## BiCrGeO6 (space group #102)
r2SCAN+U results
unit cell volume: 196.7 Å³
number of formula units Z: 2

## Pd7Ga (space group #225)
GFN1-xTB (tight binding) results
unit cell volume (32 atoms): 491.9 Å³
volume per atom: 15.37 Å³

## KBa2PaSe5 (space group Immm)
r2SCAN+rVV10 results
unit cell volume: 648.7 Å³
number of formula units Z: 2

## Rb2NbF6 (space group P-3m1)
DFT-r2SCAN results
unit cell volume (9 atoms): 151.1 Å³
volume per atom: 16.79 Å³

## zinc-blende CdSe (space group F-43m)
bond-order (force field) results
unit cell volume: 220.8 Å³
number of atoms in the cell: 8

## PtTa2P3F3 (space group #8)
r2SCAN+rVV10 results
unit cell volume (18 atoms): 290.1 Å³

## Ni2TiO4 (space group Fd-3m)
DFT-PBEsol results
unit cell volume: 565.0 Å³
number of atoms in the cell: 56

## TaAuAl2 (space group P4/mmm)
DFT-r2SCAN results
unit cell volume: 64.08 Å³
number of formula units Z: 1
volume per atom: 16.02 Å³

## Ce3PuO8 (space group #65)
DFT-r2SCAN results
unit cell volume (Z = 2): 319.9 Å³
volume per atom: 13.33 Å³

## PtPdTe4 (space group P2/m)
DFT-PBEsol results
unit cell volume (Z = 1): 144.5 Å³
volume per atom: 24.09 Å³

## CoPtSi4 (space group #166)
r2SCAN+rVV10 results
unit cell volume (hexagonal axes): 252.8 Å³
number of formula units Z: 3

## SrCaTi2O6 (space group #63)
rigid-ion Morse (force field) results
unit cell volume: 467.6 Å³
number of formula units Z: 4
volume per atom: 11.69 Å³

## Sr3AuSn3 (space group C2/m)
DFT-r2SCAN results
unit cell volume: 872.5 Å³
number of formula units Z: 4
volume per atom: 31.16 Å³

## Li3ScRh2O6 (space group #12)
DFT-r2SCAN results
unit cell volume (24 atoms): 228.5 Å³

## Ta3As5 (space group #63)
optB88-vdW results
remark: doubtful: this method may have relaxed the cell to another structure than the given one
unit cell volume (Z = 4): 688.5 Å³
volume per atom: 21.51 Å³

## TaAg2Cu3 (space group #99)
DFT-r2SCAN results
unit cell volume (6 atoms): 86.83 Å³